Cl at an interstitial site in O57.14Al28.57Mg14.29 glass (arithmetic mean over sites, Fermi level at EV, with respect to molecular Cl2) was studied in r2SCAN (remark: the same calculation in HSE06 failed its lab check; a learned potential made the glass), where its formation energy (charge +1) equals 0.76 eV, its formation energy (charge 0) equals 1.24 eV and its formation energy (charge -1) equals 1.71 eV. C15 MgZn2 (Fd-3m) was studied in r2SCAN, where its unscreened plasma energy of free electrons equals 6.33 eV, its lowest plasmon equals 11.99 eV, its plasmonic quality −ε1/ε2 at 633 nm equals 0.62, its sunlight absorbed by an opaque piece equals 22 %, its daylight through a 10 nm film equals 9 % and its mean interband ε2 from 800 to 2500 nm equals 72.